Calculated properties

[HSE06 + spin-orbit coupling] YAg3Te3 (R-3): undoped thermopower S at 900 K with relaxation time inversely proportional to the DOS = 621 μV/K